Computed values

Task: estimate the r2SCAN+rVV10 result for SrLu2O4 (Pnma).
Answer: V/N 13.8 Å³ per atom

Q: What does HSE06 give for CuPt-ordered InGaP2 (R3m)?
A: The calculated minimum direct energy gap is 1.54 eV.
Experiment gives InGaP2 (R3m) a band gap of 1.8 eV (CuPt-ordered, 298 K, spontaneously ordered sample, approximate value).